Calculated properties

| Formula | Symmetry | System | Functional | Remark | CBM depth below vacuum [eV] | experimental value |
|---|---|---|---|---|---|---|
| tetragonal LiCdPSe4 | I-4 | (100) surface plane, 6.2 Å thick film | PBEsol | - | 3.90 | - |
| cubic ordered Hg0.75Zn0.25S | P-43m | (110) surface plane, terminated by HgZnS2 over S, from the bulk band edges | HSE06 | - | 5.19 | - |
| orthorhombic La2SiO4Se | Pbcm | (100) surface plane, terminated by Se over La, from the bulk band edges | r²SCAN | - | 2.80 | - |
| hexagonal La3ZnAlS7 | P63 | (11-20) surface plane, terminated by La over S, from the bulk band edges | HSE06 | - | 1.52 | - |
| orthorhombic mercury(II) hydroxide fluoride | P212121 | (010) surface plane, terminated by OF over Hg2H2, from the bulk band edges | r²SCAN | - | 5.25 | - |
| orthorhombic silver aluminate | Pna21 | (100) surface plane, terminated by O over AgAl, from the bulk band edges | r²SCAN | - | 4.80 | - |
| rhombohedral ordered In0.25Ga0.75As0.25Sb0.75 | R3m | (11-20) surface plane, 6.5 Å thick film | HISS | doubtful: this k-mesh is coarse for a metal | 4.47 | - |
| monoclinic potassium tetrachlorocobaltate | P21/c | (010) surface plane, terminated by Cl over KCl, from the bulk band edges | r²SCAN+U+rVV10 | - | 3.37 | - |
| BaGa2O3S | Imm2 | (110) surface, ending in S over GaO, from the bulk band edges | HSE06 | - | 3.08 | - |
| monoclinic ordered AgAlTe1.5S0.5 | C2 | (001) surface plane, terminated by Te over Al, from the bulk band edges | HSE06 | - | 3.76 | - |
| monoclinic Sc4GeTe4 | C2/m | (110) surface plane, 15.1 Å thick film | LDA | - | 4.53 | - |
| orthorhombic strontium titanate | Imma | (121) surface plane, terminated by O over SrTiO, from the bulk band edges | r²SCAN | - | 4.11 | SrTiO3 (Pm-3m): surface electron affinity 3.9 eV |